Simulation summary

* hexagonal La2O3 [P-3m1], silicon–aluminum complex (Si_La–Al_La): DFT-HSE06 association energy for Fermi level at the host's own trapped hole's level (positive if bound) 0.00 eV, association energy for Fermi energy at mid-gap (positive if bound) -0.06 eV
* wurtzite AlN [P63mc], Y on Al's site next to interstitial H: PBE0 association energy for Y_Al^0 + H_i^+ -> (Y_Al–H_i)^+ (positive if bound) 0.79 eV, association energy for Y_Al^0 + H_i^- -> (Y_Al–H_i)^- (positive if bound) 0.46 eV
* monoclinic HfO2, sulfur–calcium complex (S_O–Ca_Hf): DFT-HSE06 (remark: the host may rearrange around Ca_Hf–S_O(+6); Ca_Hf–S_O(+6) may not be converged; the host may rearrange around Ca_Hf(0); S_O(+8) may not be converged) association energy for Fermi level at the host's own trapped hole's level (positive if bound) 1.23 eV
* c-In2O3, fluorine–molybdenum complex (F_i–Mo_In): DFT-HSE06 (remark: F_i can rearrange into a lower defect) association energy for Mo_In^2+ + F_i^- -> (Mo_In–F_i)^+ (positive if bound) 0.96 eV, association energy for Mo_In^+ + F_i^- -> (Mo_In–F_i)^0 (positive if bound) 0.71 eV